DFT results

At the r2SCAN+D3(BJ) level, a neutral Se vacancy (site 2 of 4) in HfZrSn4S8Se4 (space group P1) (36-atom cell) (remark: doubtful: the moment doesn't fit the electron count, so bands are partly filled on this k-mesh) shows a total spin magnetic moment of the cell of 1.817 μ_B and a max. atomic spin moment ms of 0.241 μ_B. At the AM05 level, a Bi dopant on a Ge site (Bi_Ge) in cubic germanium(IV) nitride (space group I-43d, no. 220) (1 out of 12) (remark: doubtful: the moment doesn't fit the electron count, so bands are partly filled on this k-mesh) shows a total spin magnetic moment of the cell of 0.778 μ_B and a max. atomic spin moment ms of 0.112 μ_B. According to GGA-PBEsol, a neutral vacant Al site (Va_Al) in monoclinic Al2Mg3N4 (space group C2/c, no. 15) (36-atom supercell) has a total spin magnetic moment of the cell of 2.924 μ_B and a max. atomic spin moment ms of 0.284 μ_B. At the DFT-LDA level, an Au dopant on a Zn site (Au_Zn) in monoclinic zinc silicon nitride (space group Cm, no. 8) (12.5% Au-doped, at a (11-20) biaxial strain of +3% (ordered structure's axes)) (remark: doubtful) shows a total spin magnetic moment of the cell of 0.000 μ_B and a max. atomic spin moment ms of 0.000 μ_B.